When Cs3Sc2CrSe6 (C2/m) is calculated with r2SCAN+rVV10, the electrons per atom (filled shells, Cs 5p) is 5.9, the band centre from the valence band top (filled shells, Cs 5p) is -8.99 eV, the electrons per atom (filled shells, Sc 3d) is 1.6, the electrons per atom (filled shells, Cr 3d) is 4.6, the band centre from the valence band top (filled shells, Cr 3d) is -1.85 eV and the electrons per atom (filled shells, Se 4p) is 4.9.

We ran r2SCAN meta-GGA on Ba3RhIn (C2/m) and found that its colour CIELAB (L*) is 74, its colour CIELAB (a*) is -3, its colour CIELAB (b*) is 0.00 and its colour CIELAB (C*) is 3.